Computed values

Crystal	Symmetry	Case	Theory	N(E) within ~0.2 eV of E<sub>F</sub> [states/eV per atom]
BaSrRu<sub>2</sub>O<sub>6</sub>	P3m1, no. 156	-	PBEsol	0.675
Nb<sub>4</sub>Mo<sub>3</sub>Ni<sub>2</sub>	P-3m1, no. 164	-1.5% [1-100] uniaxial strain	optB86b-vdW	1.110